Simulation summary

As measured, PtS (cooperite (B17), P42/mmc) at ambient pressure has a heat capacity of 43.4 J/(mol K) (298 K). When PtS [P42/mmc] (at 5 GPa) is calculated with PET-OMAD-S (machine-learned potential), the wavenumber of the lowest-lying optical phonon at the Brillouin zone centre (negative if imaginary) is 105.8 cm-1, the linear CTE α_avg (300 K) is 4.233 10⁻⁶/K, the linear thermal expansion coefficient perpendicular to the c axis at 300 K is 6.820 10⁻⁶/K, the c-axis coefficient of thermal expansion (CTE) at 300 K is -0.942 10⁻⁶/K, the Grüneisen constant γ at 300 K is 0.833 and the heat capacity at constant pressure (300 K) is 43.18 J/(mol K).
We ran r2SCAN, harmonic, at constant volume on ScAuSi [P-6m2] (element: Au) and found that its r²SCAN-calculated harmonic lattice heat capacity C_v at 298 K is 68.7 J/(mol K).
When rock-salt SrSe [Fm-3m] is calculated with PET-OMAD-S (machine-learned potential), the linear CTE α_avg (300 K) is 17.98 10⁻⁶/K, the Grüneisen constant γ at 300 K is 1.665, the heat capacity at constant pressure (300 K) is 49.84 J/(mol K) and the S(298.15 K) is 82.18 J/(mol K).
When ordered Sn0.125Si0.875 [P-4m2] is calculated with PBEsol, the wavenumber of the lowest-lying optical phonon at the Brillouin zone centre (negative if imaginary) is 74.81 cm-1, the linear CTE α_avg (300 K) is 2.918 10⁻⁶/K, the Grüneisen constant γ at 300 K is 0.464, the heat capacity at constant pressure (300 K) is 20.71 J/(mol K) and the S(298.15 K) is 22.58 J/(mol K).
We ran PBEsol on TiPtSi [F-43m] and found that its wavenumber of the lowest-lying optical phonon at the Brillouin zone centre (negative if imaginary) is 258.2 cm-1, its linear CTE α_avg (300 K) is 6.319 10⁻⁶/K, its Grüneisen constant γ at 300 K is 1.543, its heat capacity at constant pressure (300 K) is 67.14 J/(mol K) and its S(298.15 K) is 78.30 J/(mol K).
We ran PBEsol on 2H-ScCuO2 [P63/mmc] and found that its wavenumber of the lowest-lying optical phonon at the Brillouin zone centre (negative if imaginary) is 51.88 cm-1, its linear CTE α_avg (300 K) is 2.500 10⁻⁶/K, its linear thermal expansion coefficient perpendicular to the c axis at 300 K is 5.773 10⁻⁶/K, its c-axis coefficient of thermal expansion (CTE) at 300 K is -4.047 10⁻⁶/K, its Grüneisen constant γ at 300 K is 0.406 and its heat capacity at constant pressure (300 K) is 78.76 J/(mol K).
We ran a learned potential, harmonic, at constant volume, on a structure that the potential relaxed and DFT didn't on Li6ZnTe4 [P63mc] and found that its harmonic heat capacity at 298 K by a learned potential is 254 J/(mol K).
Measurements on LiAlO2 (R-3m) find a heat capacity of 67.83 J/(mol K) (α, 298.15 K). Measurements on LiAlO2 (phase not stated) find a linear thermal expansion coefficient of 12 10⁻⁶/K and a linear thermal expansion coefficient of 12.42 10⁻⁶/K (298 to 1273 K). Measurements on LiAlO2 (γ, P41212) find a linear thermal expansion coefficient of 15 10⁻⁶/K (single crystal, along c). When α-LiAlO2 [R-3m] is calculated with PET-OMAD-S (machine-learned potential), the wavenumber of the lowest-lying optical phonon at the Brillouin zone centre (negative if imaginary) is 242.5 cm-1, the linear CTE α_avg (300 K) is 12.56 10⁻⁶/K, the linear thermal expansion coefficient perpendicular to the c axis at 300 K is 12.58 10⁻⁶/K, the c-axis coefficient of thermal expansion (CTE) at 300 K is 12.54 10⁻⁶/K, the Grüneisen constant γ at 300 K is 1.400 and the heat capacity at constant pressure (300 K) is 70.60 J/(mol K).
We ran PET-OMAD-S (machine-learned potential) on purple plague (AuAl2) [Fm-3m] and found that its wavenumber of the lowest-lying optical phonon at the Brillouin zone centre (negative if imaginary) is 221.4 cm-1, its linear CTE α_avg (300 K) is 11.57 10⁻⁶/K, its Grüneisen constant γ at 300 K is 1.678, its heat capacity at constant pressure (300 K) is 69.78 J/(mol K) and its S(298.15 K) is 91.17 J/(mol K).
Measurements on HfB2 (hexagonal, P6/mmm) at ambient pressure find a standard entropy of 42.9 J/(mol K) (298 K). We ran PET-OMAD-S (machine-learned potential) on AlB2-type HfB2 [P6/mmm] (at 2.5 GPa) and found that its S(298.15 K) is 45.36 J/(mol K).
We ran PET-OMAD, harmonic (on a structure that the potential relaxed and DFT didn't) on shandite-type Ni3Tl2S2 (element: Ni) and found that its upper edge divided by lower edge of the lowest-frequency gap in the phonon spectrum computed with a machine-learning force field (1 without a gap) is 1.38, its E_ZP (ML potential) is 32.4 meV atom⁻¹, its harmonic lattice entropy at 298 K from ML force field phonons is 253.4 J/(mol K), its harmonic heat capacity at 298 K by a learned potential is 161.7 J/(mol K), its nickel phonon band centre from a machine-learned interatomic potential is 168 cm-1 and its rms displacement of Ni along one axis at 298 K from a machine-learned potential is 0.103 Å.
We ran PET-OMAD-S (machine-learned potential) on B2AlAs3 [I-4m2] and found that its S(298.15 K) is 125.94 J/(mol K).